Computed values

- V$_5$O$_9$ (P1, No. 1): r2SCAN+U μ_0M_s 0.57 T
- Cr$_2$Se$_3$ (C2/m, No. 12): DFT (r2SCAN) μ_0M_s 0.70 T, spin polarization P at the Fermi energy 100 %
- Ni$_5$Pd$_2$Pt$_5$ (C2/m, No. 12): DFT (r2SCAN) μ_0M_s 0.51 T, spin polarization P at the Fermi energy -62 %
- La$_4$NiSn$_3$ (Pmm2, No. 25): DFT (r2SCAN) μ_0M_s 0.001 T, spin polarization P at the Fermi energy 10 %
- Na3LaU2Se6 (C2/m): r2SCAN+rVV10 μ_0M_s 0.22 T
- KCaUBr6 (P-31c): r2SCAN+U μ_0M_s 0.10 T
- CaNbO$_3$ (R3c, No. 161): DFT (r2SCAN) μ_0M_s 0.034 T, spin polarization P at the Fermi energy 10 %
- In$_2$V$_2$O$_7$ (Cm, No. 8): r2SCAN+U μ_0M_s 0.16 T
- Ti$_3$NTe (Cmcm, No. 63): DFT (r2SCAN) μ_0M_s 0.056 T, spin polarization P at the Fermi energy -16 %
- Ag$_2$Co$_3$F$_8$ (C2/m, No. 12): r2SCAN+U μ_0M_s 0.58 T
- Co$_{21}$In$_2$B$_6$ (Fm$\bar{3}$m, No. 225): DFT (r2SCAN) μ_0M_s 1.14 T, spin polarization P at the Fermi energy -53 %
- EuAlF$_6$ (Fm$\bar{3}$m, No. 225): DFT (r2SCAN) μ_0M_s 0.53 T
- La$_6$Ni$_2$N (P2$_1$/c, No. 14): DFT (r2SCAN) μ_0M_s 0.014 T, spin polarization P at the Fermi energy 2 %
- FeCo$_2$Pt$_9$ (P4/mmm, No. 123): DFT (r2SCAN) μ_0M_s 0.73 T, spin polarization P at the Fermi energy -8 %
- CsSrCrCl$_6$ (P312, No. 149): r2SCAN+U+rVV10 μ_0M_s 0.11 T
- K$_2$U$_2$Se$_5$ (Cmce, No. 64): r2SCAN+rVV10 μ_0M_s 0.19 T
- Rb$_2$LiMnBr$_6$ (P$\bar{3}$m1, No. 164): r2SCAN+U+rVV10 μ_0M_s 0.16 T, spin polarization P at the Fermi energy 100 %
- Na$_2$CeScCl$_8$ (P2/m, No. 10): r2SCAN+U μ_0M_s 0.035 T
- Fe$_8$Co$_2$Ni (C2/m, No. 12): DFT (r2SCAN) μ_0M_s 2.44 T, spin polarization P at the Fermi energy -44 %
- ordered Ba$_{0.5}$Sr$_{0.5}$La (P4mm, No. 99): DFT (r2SCAN) μ_0M_s 0.006 T, spin polarization P at the Fermi energy 17 %
- NiGeTaO6 (P42nm): r2SCAN+U μ_0M_s 0.13 T
- Li$_3$V$_2$(HPO$_4$)$_2$(PO$_4$)$_2$ (P1, No. 1): r2SCAN+U μ_0M_s 0.13 T
- Cu$_3$ZnCo$_4$O$_{12}$ (Im$\bar{3}$, No. 204): r2SCAN+U μ_0M_s 0.026 T, spin polarization P at the Fermi energy -31 %
- Cs3Cu2NpBr9 (P-3m1): r2SCAN+U+rVV10 μ_0M_s 0.072 T